[r2SCAN+rVV10] RbCuPdS5 in P21/m: hole mass in the lightest direction = 0.87 mₑ, hole mass in the heaviest direction = 4.25 mₑ, density-of-states mass of the holes = 2.45 mₑ, holes' distance to the next band at their edge = 0.10 eV, holes' least distance to the next band, among the states near their edge = 0.00 eV, distance from the holes' edge to the other spin's = 0.00 eV